First-principles data

formula	space group	system	method	result
Cu2TiSe3	C2/m, No. 12	iron on the copper site, atomic position 4i: 0.04, 0, 0.16	r2SCAN with HSE06 band edges	unpaired electron number in the q = 0 state 3; unpaired electron number in the q = -1 state 2
La4RhIr2	C2/m	-	r²SCAN	450 nm reflectance 44 %; 550 nm reflectance 44 %; 633 nm reflectance 46 %; 650 nm reflectance 46 %